Calculated properties

Compound	Functional	Remark	Binding energy [meV/Å²]	Spacing [Å]	Interface dipole [eV]
2D heterostructure Bi2Se3/GeSe	r²SCAN+rVV10	unreliable, as it has next to no gap	17.58	3.248	0.088
2D heterostructure phosphorene/SnSe2	r²SCAN+rVV10	unreliable, as it has next to no gap	16.20	3.426	-0.107